First-principles data

optB88-vdW predicts that Ga_Al in titanium aluminum nitride (Ti₆Al₂N) [P3̄m1, trigonal] (substituted fraction x = 1/6) has an average DOS within approximately ±0.4 eV of the Fermi level of 1.023 states/eV per atom. DFT-r2SCAN predicts that strontium silver ruthenium fluoride (SrAg₂RuF₈) [P2/m, monoclinic] (remark: without LO-TO splitting) has a highest-frequency Γ mode without LO–TO splitting of 580 cm-1. r2SCAN+rVV10 predicts that K2Cd2PuTe4 [C2/m] has a mean atoms-in-molecules (AIM) charge on K of 0.81 e, a mean atoms-in-molecules (AIM) charge on Cd of 0.47 e, a mean atoms-in-molecules (AIM) charge on Pu of 1.39 e and a mean atoms-in-molecules (AIM) charge on Te of -0.99 e. r2SCAN+rVV10 predicts that lanthanum telluride (La₂Te) [Cmcm, orthorhombic] has a mean Bader atomic volume of lanthanum of 30.3 Å³ and a mean Bader atomic volume of tellurium of 38.9 Å³. r2SCAN+rVV10 gives C₉H₉Br₂CuN₂ [C2/m, monoclinic] a largest phonon frequency in the Brillouin zone of 3202 cm-1, an average phonon frequency ⟨ω⟩ of 1063 cm-1, a first-moment Debye temperature of 2040 K, a width of the largest phonon bandgap of 1382 cm-1, a zero-point energy of 197.8 meV per atom and a gravimetric heat capacity at constant volume (298 K) of 0.640 J g⁻¹ K⁻¹. DFT-HSE06 gives intermetallic Ca₄Pt [Pm3̄m, cubic] (lattice parameters set to Ca₄Ni values) a lowest zone-center optical phonon frequency (negative if imaginary) of 52.77 cm-1. DFT-r2SCAN predicts that LiAg2SbS4 [I-4] (+1% uniaxial strain along [110], other dimensions held) has a lowest zone-center optical phonon frequency (negative if imaginary) of 28.56 cm-1. r2SCAN+rVV10 with HSE06 band edges gives a cubic Cu₂O(110)/cubic IrAs₃(110) junction a valence band offset of Cu₂O with respect to IrAs₃ of -1.27 eV and a conduction band offset of Cu₂O with respect to IrAs₃ of -0.05 eV. r2SCAN+rVV10 gives Sc4SiTe3 [Pm-3m] a bulk elastic modulus of 75 GPa. DFT-r2SCAN predicts that GaAl₃AsSb₃ [R3m, rhombohedral] has a length of lattice vector a of 4.274 Å, a lattice parameter c of 41.90 Å, a theoretical density of 4.441 g/cm3 and an average nearest-neighbor distance ⟨d_NN⟩ of 2.587 Å. DFT-PBEsol gives AcSBr [P4/nmm, tetragonal] (+1.2% [001] uniaxial strain) a lowest zone-center optical phonon frequency (negative if imaginary) of 61.60 cm-1, a mean high-frequency relative permittivity of 5.002, a static refractive index n(0) averaged over directions of 2.236 and a Δn (n_e − n_o) of -0.093. DFT-r2SCAN gives strontium gallium sulfide (SrGaS₃) [P1̄, triclinic] (remark: without LO-TO splitting) a highest-frequency Γ mode without LO–TO splitting of 436 cm-1. r2SCAN+U gives Pb₃Fe₂Te₂O₁₂ [Cc, monoclinic] a bulk elastic modulus of 77 GPa. r2SCAN+rVV10 gives sodium silver antimonide (Na₂AgSb) [Cmcm, orthorhombic] (T = 300 K) a lattice contribution to the thermal conductivity parallel to a of 1.1 W/m-K, a κ_L,b of 1.2 W/m-K and a lattice part of the thermal conductivity along c of 1.9 W/m-K. DFT-r2SCAN gives hafnium vanadium germanide (Hf₃V₂Ge₃) [P6₃/mcm, hexagonal] a largest sphere-integrated spin magnetic moment of 1.36 Bohr magnetons, a mean spin-splitting energy over the uppermost 1 eV of the occupied bands of 0.047 eV, a mean spin splitting ⟨ΔE_s⟩ of the empty bands (lowest 1 eV) of 0.035 eV, a maximum current spin polarization of 0.0 % and a ΔE (lowest non-altermagnetic order minus lowest altermagnetic order) of 41 meV per magnetic atom. DFT-r2SCAN gives gadolinium nickel phosphide (Gd₂Ni₁₂P₇) [P6̄, hexagonal] an intraband plasma frequency of 1.92 eV, a Fermi-surface rms average of v_F of 1.91 ×10⁵ m/s, a λ × ρ_0 of 28.6 ×10⁻¹⁶ Ω m², an ω_p,min of 1.24 eV, a Drude plasma energy (maximum over directions) of 2.83 eV and an electrical resistivity times electron mean free path (ρ·λ) for transport along the best axis of 14.2 ×10⁻¹⁶ Ω m². DFT-r2SCAN gives Nb3GeB [Cmcm] a mean atoms-in-molecules (AIM) charge on Nb of 0.98 e, a mean atoms-in-molecules (AIM) charge on Ge of -1.31 e and a mean atoms-in-molecules (AIM) charge on B of -1.63 e. r2SCAN with HSE06 band edges predicts that a Gd contact on ZnTe(110) (remark: this method failed a lab check: a barrier's change between two contacts on one III–V crystal; this method failed a lab check: a barrier's change between two nitrides or other such compounds on Si or Ge; 4f levels left out) has an n-type Schottky barrier height of 0.697 eV and a p-type Schottky barrier height of 1.26 eV. DFT-r2SCAN gives intermetallic Hf₂RhPd₅ [Pbam, orthorhombic] a lightness (L*) of 81, an a* of -1, a yellowness (b*) of -3 and a chroma in the CIE L*a*b* colour space of 3. r2SCAN+U predicts that MnVO(PO₄) [P1̄, triclinic] has an electron band mass of 12.00 m0. DFT-r2SCAN predicts that intermetallic La₅Sn₃ [P6₃/mcm, hexagonal] has a percent a-axis strain at 1% volumetric strain of 0.24 and a Δc/c (%) per 1% ΔV/V of 0.53. r2SCAN+rVV10 gives Fm-3m HfC(100) on P4/nmm CaHBr(001) (remark: this method failed a lab check: work of separation) a work of interfacial separation of 0.31 J/m^2. r2SCAN+rVV10 with HSE06 band edges gives Fm-3m Li2S(110) on F-43m InP(110) a valence band offset of Li₂S with respect to InP of -1.70 eV and a conduction band offset of Li₂S with respect to InP of 1.24 eV. DFT-PBEsol predicts that ordered Sr₀.₅Ca₀.₅Cd [Amm2, orthorhombic] has a lowest zone-center optical phonon frequency (negative if imaginary) of 68.10 cm-1, an EPC constant λ of 0.457 and an electronic mean free path ℓ at 300 K of 4.942 nm. r2SCAN+SOC predicts that zirconium iron arsenide (ZrFeAs) [I4/mmm, tetragonal] has a spin magnetisation of 0.58 T. SevenNet-0 (machine-learned potential) gives Ca2SnS4 [Pbam] a volume per atom of 23 Å³/atom. DFT-HSE06 gives intermetallic LiCa₅Hg₅Sn [Imm2, orthorhombic] a volume per atom of 26 Å³/atom. DFT-r2SCAN predicts that cesium lutetium tungsten oxide (CsLuW₂O₈) [P2/c, monoclinic] has a Fröhlich coupling constant α for electrons of 8.23, a Fröhlich polaron coupling constant for holes of 15.3 and an effective LO phonon energy ħω_LO of 47 meV. DFT-r2SCAN gives Ca₉O₂F₁₄ [P3̄, trigonal] a shortest Ca–O bond length of 2.15 Å and a shortest Ca–F bond length of 2.30 Å. r2SCAN with HSE06 band edges gives N_O in niobium(IV) oxide [I4₁/a, tetragonal] (16f position, fractional coordinates 0.11, 0.39, 0.49, synthesis conditions most favouring the defect) (remark: further charges may be stable) a defect formation energy of the -1 charge state for E_F at the valence band edge of 1.78 eV. DFT-r2SCAN gives K₃DySi₂O₇ [P6₃/mcm, hexagonal] (T = 300 K) a third- to second-order force ratio F_3/F_2 in percent at classical thermal displacements of 15, a percent of heat-carrying phonon scattering due to four-phonon processes of 23 and a coherences' conductivity κ_C as a percentage of total lattice thermal conductivity of 50. r2SCAN with HSE06 band edges gives crystalline Ta₃WN₄ on top of a-HfSiO₄, with 7 interfacial O atoms per nm² (remark: a learned potential made the glass; doubtful) a p-type Schottky barrier height of 2.958 eV.